DFT results

DFT-r2SCAN gives CaTi(BO<sub>3</sub>)<sub>2</sub> in R-3, no. 148 a unit cell volume (hexagonal axes, 30 atoms) of 312.9 Å³.

r2SCAN+rVV10 gives AsPSe<sub>4</sub> in C2/c, no. 15 a unit cell volume (24 atoms) of 707.5 Å³ and a volume per atom of 29.48 Å³.

SevenNet-l3i5 (machine-learned potential) predicts that FeCo<sub>4</sub>Ni in P3m1, no. 156 has a unit cell volume of 63.48 Å³ and a number of atoms in the cell of 6.

PET-OMat-S (machine-learned potential) gives LaCuGe in P-6m2, no. 187 a unit cell volume of 66.25 Å³ and a number of atoms in the cell of 3.